Computed values

We ran MACE-MPA-0 (machine-learned potential) on WNb2VC4 (space group Pmm2) and found that its volume of the conventional unit cell (8 atoms) is 86.15 Å³.
We ran r2SCAN+U on LiTl2MoF6 (space group Fm-3m) and found that its volume of the conventional unit cell is 584.4 Å³ and its number of atoms in the cell is 40.
We ran DFT-PBEsol on NbP2 (space group C2/m) and found that its volume of the conventional unit cell (Z = 4) is 187.2 Å³ and its volume per atom is 15.60 Å³.
When CuLaMg2 (space group F-43m) is calculated with DFT (LDA), the volume of the conventional unit cell (16 atoms) is 340.0 Å³.
We ran DFT (LDA) on CrPdO2 (space group C2/m) and found that its volume of the conventional unit cell (8 atoms) is 82.72 Å³.
When LaNaS2 (space group I4_1/amd) is calculated with DFT (r2SCAN), the volume of the conventional unit cell is 409.0 Å³, the number of formula units Z is 4 and the volume per atom is 25.56 Å³.
When TiWN (space group P2/m) is calculated with DFT (r2SCAN), the volume of the conventional unit cell is 72.43 Å³ and the number of formula units Z is 2.
When FePdMn4 (space group Amm2) is calculated with DFT-PBEsol (remark: doubtful), the volume of the conventional unit cell (12 atoms) is 133.5 Å³.
We ran rev-vdW-DF2 on Ta2PtTe6 (space group P-1) and found that its volume of the conventional unit cell (Z = 1) is 243.6 Å³ and its volume per atom is 27.06 Å³.
When Ni8FeCo7 (space group Fmmm) is calculated with MACE-MPA-0 (machine-learned potential), the volume of the conventional unit cell (Z = 4) is 705.4 Å³.
When SnCdSbP (space group Cc) is calculated with r2SCAN+rVV10, the volume of the conventional unit cell (16 atoms) is 470.6 Å³.
When CuBi2F11 (space group P-1) is calculated with r2SCAN+U, the volume of the conventional unit cell (Z = 2) is 400.4 Å³ and the volume per atom is 14.30 Å³.
When LiTlAg2Br6 (space group R3) is calculated with r2SCAN+rVV10, the volume of the conventional unit cell (hexagonal axes) is 804.0 Å³ and the number of formula units Z is 3.
When In3BP2Sb2 (space group Pm) is calculated with SevenNet-l3i5 (machine-learned potential), the volume of the conventional unit cell is 189.3 Å³ and the number of atoms in the cell is 8.
We ran PET-OMat-S (machine-learned potential) on AlZr5 (space group Cmmm) and found that its volume of the conventional unit cell (Z = 2) is 261.9 Å³ and its volume per atom is 21.82 Å³.
When Co2Si3 (space group P-4c2) is calculated with DFT-PBEsol, the volume of the conventional unit cell (20 atoms) is 236.9 Å³ and the volume per atom is 11.84 Å³.